DFT results

Q: What does r2SCAN give for Ta4NbWC3 (P3m1) (remark: doubtful: the k-mesh, or the interpolation on it, may be too coarse)?
A: The density of states within about 0.2 eV of the Fermi level is 0.311 states/eV per atom.